Simulation summary

LiAuAl2Se4 (space group I-42m) was studied in HSE03, where its calculated electronic band gap equals 2.00 eV. Within DFT (r2SCAN), VWCu2 (space group P-3) is found to have a calculated electronic band gap of 0.00 eV. W2Au (space group C2/m) was studied in hybrid DFT (HSE06), where its calculated electronic band gap equals 0.00 eV. Sr4SnTe5 (space group I4/mmm) was studied in hybrid DFT (HSE06), where its calculated electronic band gap equals 1.22 eV. Within r²SCAN+rVV10, Rh3Bi2Te2 (space group C2/m) is found to have a calculated electronic band gap of 0.00 eV. Within MS-B86bl, SrCuZnAs2 (space group I-4m2) is found to have a calculated electronic band gap of 0.00 eV. Within evGW@r²SCAN, Sb2SnSe5 (space group P1) (-2.4% equibiaxial strain in (001)) is found to have a calculated electronic band gap of 2.49 eV. Mg5PdPt4 (space group P4/mmm) was studied in DFT (r2SCAN), where its calculated electronic band gap equals 0.00 eV. Within DFT (r2SCAN), ordered ZnSe0.5S0.5 (space group P4/mmm) (superlattice with 1/1 periodicity) is found to have a calculated electronic band gap of 0.00 eV. Sc3GaTe6 (space group Cmc2_1) was studied in hybrid DFT (HSE06), where its calculated electronic band gap equals 1.05 eV. Na2BiAsTe4 (space group P2/m) was studied in hybrid DFT (HSE06), where its calculated electronic band gap equals 1.15 eV. LaCrF7 (space group P21/c) was studied in hybrid DFT (HSE06), where its calculated electronic band gap equals 3.16 eV. Cu3TaTe2S2 (space group Cmm2) was studied in an optimally tuned hybrid with spin-orbit coupling, where its calculated electronic band gap equals 2.13 eV. ZnPSe2S (space group P-1) was studied in DD-RSH-CAM, where its calculated electronic band gap equals 2.94 eV. Within hybrid DFT (HSE06), Sr3Ge2As4 (space group C2/c) is found to have a calculated electronic band gap of 1.21 eV. In3GaO6 (space group Ia-3) was studied in DD-r²SCANH with spin-orbit coupling, where its calculated electronic band gap equals 3.66 eV.